Simulation summary

At the r2SCAN+rVV10 level, CaLaIr4Be4 (P4/mmm) shows a density ρ of 10.16 g/cm³, a cohesive energy of 5.81 eV atom⁻¹ and an electronic DOS g(EF) of 0.26 per eV per atom.

At the r2SCAN meta-GGA level, Mn2BiLaO6 (R3) shows a density ρ of 7.62 g/cm³, an energy above the convex hull of competing phases of 27 meV atom⁻¹ and a cohesive energy of 5.31 eV atom⁻¹.

According to GGA-PBE, LuNa2IO6 (P21/c) has a magnetic moment of 0.00 Bohr magnetons per atom.

At the PBEsol+DMFT at 600 K with a fixed double counting level, GaPtFe2 (F-43m) (double counting: fixed, kelvin: 600) shows a share of the density of states projected onto magnetic ions at the poorer gap edge in dynamical mean-field theory (0 if there is no gap or a wide band sets it) of 0.0 % and a mean long-time local moment on iron in dynamical mean-field theory of 2.3 μ_B.